Calculated properties

MgNiRh2 (space group P4/mmm) by r2SCAN meta-GGA => bulk elastic modulus 175 GPa
Y4GeSiS2 (space group I-4m2) by r2SCAN meta-GGA => Y 4d contribution to N(E_F) in states per eV per Y atom 0.16, Ge 4s contribution to N(E_F) in states per eV per Ge atom 0.001, Ge 4p contribution to N(E_F) in states per eV per Ge atom 0.21, Si 3p contribution to N(E_F) in states per eV per Si atom 0.21, S 3p contribution to N(E_F) in states per eV per S atom 0.034